Computed values

[DFT (PBEsol)] HfWO5 (Pmm2): unit cell volume = 196.4 Å³, number of atoms in the cell = 14, volume per atom = 14.03 Å³
[DFT (r2SCAN)] Ga2InAuBa (#44): unit cell volume = 243.1 Å³, number of formula units Z = 2, volume per atom = 24.31 Å³